{"formula": "fergusonite lanthanum niobate", "xc": "r2SCAN", "remark": "doubtful: the cell's symmetry or starting geometry may have kept it from a lower structure", "directional harmonic mean hole mass ⟨1/mh*⟩⁻¹ [mₑ]": 2.259}
{"formula": "tetragonal Ca4As2O(001)/rhombohedral BaSnF6(10-10) junction", "xc": "r2SCAN+rVV10", "ideal work of separation (W_sep) [J m⁻²]": 0.79, "minimum interfacial distance [Å]": 2.20, "interface dipole barrier [eV]": 0.39}
{"formula": "cubic TaC(100)/cubic GaSb(100) junction", "xc": "r2SCAN+rVV10", "remark": "this method failed a lab check: work of separation", "ideal work of separation (W_sep) [J m⁻²]": 1.23}
{"formula": "PaMn4HgS8", "sg": "R3m", "xc": "r2SCAN", "net magnetic moment μ [μB per atom]": 0.64}
{"formula": "Cr3Sb(PO4)4", "sg": "Pm", "xc": "r2SCAN+U", "CBM effective mass [mₑ]": 5.20}
{"formula": "Zn2LaBaGe2", "sg": "P-3m1", "xc": "r2SCAN", "phonon-limited basal-plane resistivity at 300 K [μΩ-cm]": 81.05, "phonon-limited resistivity along the c axis at 300 K [μΩ-cm]": 538.5, "λe-ph": 0.436, "electronic mean free path at T = 300 K [nm]": 2.796}
{"formula": "La3Ga5SiO14 (langasite)", "sg": "P3", "xc": "r2SCAN", "density-of-states mass of conduction electrons [mₑ]": 0.44, "effective conduction band density of states (300 K) [cm^-3]": 7.4e+18, "CB1–CB2 separation [eV]": 0.80, "effective mass of a hole (m*h) [mₑ]": 6.4, "m*_DOS,h [mₑ]": 13, "effective DOS Nv (T = 300 K) [cm^-3]": 1.2e+21}
{"formula": "hexagonal Al5C3N(0001)/orthorhombic InVO4(010) junction", "xc": "r2SCAN+rVV10", "ideal work of separation (W_sep) [J m⁻²]": 1.14, "minimum interfacial distance [Å]": 1.89, "interface dipole barrier [eV]": -2.48}
{"formula": "VSeBr", "sg": "P21/m", "case": "at 6 GPa", "xc": "rVV10", "remark": "doubtful: it relaxed to a cell whose proportions differ from the given one's by over 8%", "softest optical mode frequency at q = 0 (negative if unstable) [1/cm]": 112.5}
{"formula": "Cu2BaBSe4", "sg": "I-42m", "xc": "r2SCAN", "reflectance trough wavelength [nm]": 670, "R_min at the reflectivity dip [%]": 14}
{"formula": "Fe3Hf2Si4", "sg": "Cmce", "xc": "r2SCAN", "mean net atomic charge of Hf from Bader analysis [e]": 1.58, "mean net atomic charge of Fe from Bader analysis [e]": -0.45, "mean net atomic charge of Si from Bader analysis [e]": -0.45}
{"formula": "CoCrP", "sg": "Pnma", "case": "double counting: fixed, bands: r2scan, kelvin: 600", "xc": "r2SCAN+DMFT at 600 K with a fixed double counting", "spectral weight on magnetic ions normalised to the total at the poorer edge of the DMFT energy gap, assigned 0 if there is no gap or a broad band sets it [%]": 0.00}
{"formula": "Ti11Se4", "sg": "C2/m", "xc": "r2SCAN", "mean on-site force constant Φii of Ti [N/m]": 134, "mean on-site force constant Φii of Se [N/m]": 183}
{"formula": "CoMn2O6", "sg": "C2/m", "xc": "r2SCAN+U+rVV10", "intralayer hole effective mass [mₑ]": 2.8, "m*_DOS,h [mₑ]": 2.9, "effective DOS Nv (T = 300 K) [cm^-3]": 1.2e+20, "energy offset ΔE to the next same-spin valence band [eV]": 0.08, "E_VBM − E_VBM(opposite spin) [eV]": 0.20}
{"formula": "CuSr2O2Cl", "sg": "R-3m", "xc": "r2SCAN", "Kurtz–Perry effective second-harmonic generation coefficient dKP [pm/V]": 0.00, "maximum second-order NLO coefficient d for co-polarized fundamental and SH waves [pm/V]": 0.00}
{"formula": "ThCs4O4", "sg": "C2/m", "xc": "r2SCAN+rVV10", "distance to the convex hull [meV atom⁻¹]": 0.0, "atomization energy per atom [eV per atom]": 4.58, "density [g/cm³]": 6.14, "formation energy with SOC [eV per atom]": -2.262}
{"formula": "MgHfZr2C", "sg": "P4/mmm", "xc": "r2SCAN", "colour parameter L*": 74, "a*": 0.00, "b*": -3, "CIELAB chroma C*": 3}
{"formula": "Ir13Ni3", "sg": "Amm2", "xc": "r2SCAN", "occupation n_3d per Ni atom": 8.7, "mean energy of the filled nickel 3d states measured from the Fermi level [eV]": -2.12, "occupation n_5d per Ir atom": 7.8, "mean energy of the filled iridium 5d states measured from the Fermi level [eV]": -4.09}
{"formula": "SnLi2Se3", "sg": "Cc", "case": "Sn-site Sb, under the most favorable growth conditions for the defect", "xc": "r2SCAN+rVV10 with HSE06 band edges", "E_f(q = +1, EF = E_VBM) [eV]": -0.37, "E_f(q = 0, EF = E_VBM) [eV]": 0.69, "E_f(q = -1, EF = E_VBM) [eV]": 2.26}
{"formula": "Pt8LaSr3", "sg": "R3m", "xc": "r2SCAN", "reflectance trough wavelength [nm]": 460, "R_min at the reflectivity dip [%]": 44}
{"formula": "AlGa2Ni2", "sg": "P-3m1", "xc": "PBEsol", "volume [A^3/atom]": 13.4}
{"formula": "Cu2TlTe2", "sg": "I4/mmm", "xc": "r2SCAN", "Im ε_inter at ħω = 0.5 eV": 22, "Im ε_inter at ħω = 0.75 eV": 21, "Im ε_inter at ħω = 1 eV": 7.7, "Im ε_inter at ħω = 1.25 eV": 3.4, "Im ε_inter at ħω = 1.5 eV": 1.4, "Im ε_inter at ħω = 2 eV": 2.9}
{"formula": "InAgAs2Se6", "sg": "P-31c", "xc": "r2SCAN+rVV10", "volume [A^3/atom]": 25.5}
{"formula": "C24H32N10NiO10", "sg": "P-1", "xc": "r2SCAN+rVV10", "distance to the convex hull [meV atom⁻¹]": 153, "atomization energy per atom [eV per atom]": 4.81, "density [g/cm³]": 1.65}